According to r2SCAN+U, Sr2NiMoO6 in I4/m has a mean Bader basin volume (Sr) of 15.6 Å³, a mean Bader basin volume (Ni) of 8.4 Å³, a mean Bader basin volume (Mo) of 8.1 Å³ and a mean Bader basin volume (O) of 12.4 Å³.
At the r2SCAN level, MoMnCo$_2$ in P4/mmm shows a mean Bader basin volume (Mo) of 14.6 Å³, a mean Bader basin volume (Mn) of 11.1 Å³ and a mean Bader basin volume (Co) of 12.7 Å³.
According to r2SCAN, NiCuSi in P63/mmc has a mean Bader basin volume (Ni) of 11.6 Å³, a mean Bader basin volume (Cu) of 10.3 Å³ and a mean Bader basin volume (Si) of 11.6 Å³.
According to r2SCAN, Sc$_5$Se$_7$ in C2/m has a mean Bader basin volume (Sc) of 11.1 Å³ and a mean Bader basin volume (Se) of 30.2 Å³.